First-principles data

Calculations on M-type ErTaO4 (at 600 K) with r2SCAN yield a single-grain lattice thermal conductivity κ_l (a axis, 100 nm grain) of 3.2 W m-1 K-1, a κ_L along b in a single 100 nm grain of 2.1 W m-1 K-1 and a c-axis lattice thermal conductivity of a single 100 nm grain of 3.1 W m-1 K-1.